Computed values

crystal, symmetry, experiment, theory, remark, formation energy [eV/atom]
Al3Ru2, P-3m1, -, RPA@r2SCAN, -, -0.42
trigonal MgCd2Zn3S6, #156, -, HSE, -, -0.95
CuMgMn3O8, C2/m, -, r2SCAN+U, -, -1.81
tetragonal spinel zinc manganese oxide, -, "formation enthalpy -1337 kJ/mol (hetaerolite, 298.15 K)", B3LYP, -, -2.00
monoclinic AgIn2Ga, #8, -, optB88-vdW, doubtful: it includes the strain energy of another functional's geometry, 0.07
tetragonal Cs2MnI2Br4, #139, -, r2SCAN+U+rVV10, -, -1.27
triclinic PuBr2F4, #2, -, r2SCAN+rVV10, -, -2.71
hexagonal LuAl26B54, #191, -, GGA-PBEsol, -, -0.09
LiTa6C6F2, P-4m2, -, r²SCAN, -, -1.20
tetragonal AlSnSe2, #140, -, revTPSS, doubtful: it includes the strain energy of another functional's geometry, -0.62
monoclinic Hf2Ni2InSb, #6, -, r²SCAN, -, -0.62
L12 Cu3Au, -, formation enthalpy -0.0694 eV/atom (L12), vdW-DF2, -, -0.02
tetragonal LaPd2As2, #139, -, r2SCAN+D3, -, -1.01
monoclinic HfSnSe4, #12, -, SevenNet-l3i5 (machine-learned potential), doubtful: it includes the strain energy of another functional's geometry, -0.83
tetragonal La2Pd4GeAs3, #115, -, r²SCAN, -, -0.99
tetragonal Nb2MoZn, #123, -, r²SCAN, -, -0.09